| compound | symmetry | functional | result |
|---|---|---|---|
| ZrTaFe₃Co | R3m, rhombohedral | PET-OMat-S (machine-learned potential) | volume 13.6 Å³ per atom |
| In₄SnSe₈ | R3m, rhombohedral | r2SCAN+rVV10 | shear modulus 16 GPa; Young's modulus (Y) 44 GPa |
| RbNaZnS₂ | C2/c, monoclinic | r2SCAN+rVV10 | electron effective mass mn* (density of states) 0.28 mₑ; electron effective density of states (Nc) at 300 K 3.8e+18 per cm³; CB1–CB2 separation 1.01 eV; hole effective mass 1.9 mₑ; valence band DOS mass 2.2 mₑ; effective density of states at the valence band edge at 300 K 8.4e+19 per cm³ |
| Y₃Mg₃Zn₈ | Immm, orthorhombic | DFT (r2SCAN) | partial DOS of Y 4d states at EF per eV and Y atom 1.28; partial DOS of Zn 3d states at EF per eV and Zn atom 0.009 |